Simulation summary

compound	symmetry	method	bulk modulus [GPa]
tetragonal Ag4Au4Sn	I4/mmm	r2SCAN	116
trigonal RaMn2N2	P-3m1	r2SCAN	90
orthorhombic La3GeSe2	Immm	r²SCAN+rVV10	69
rosiaite-type manganese(II) antimonate	-	r2SCAN	131
trigonal TiNb3Sn2B2	P3m1	r2SCAN	152
trigonal Ba8CaSe3Te6	P31m	PET-MAD-S 1.6 (machine-learned potential)	34
monoclinic Ir3Pt2Ni	C2/m	PBEsol	325
trigonal ScAlWO6	P-31c	MACE-MPA-0 (machine-learned potential)	162
KMn2AsTe	I4mm	r²SCAN+rVV10	28
RbRe3Br10	C2/m	r²SCAN+rVV10	16
orthorhombic Sc2AgZn3	Fmmm	r2SCAN	87
triclinic Na2CoU2(C2O4)6·4H2O	P-1	r²SCAN+U	42